{"compound": "V₂RbHS₂", "space_group": "P4/mmm", "method": "HSE06", "magnetic moment [μB/atom]": 0.00}
{"compound": "Al₃TiC", "space_group": "P4/mmm", "method": "r2SCAN", "magnetic moment [μB/atom]": 0.00}
{"compound": "D022-Ga₃Ti", "method": "r2SCAN+rVV10", "magnetic moment [μB/atom]": 0.00}
{"compound": "barium titanium oxide", "space_group": "P4mm", "method": "PBEsol", "magnetic moment [μB/atom]": 0.00}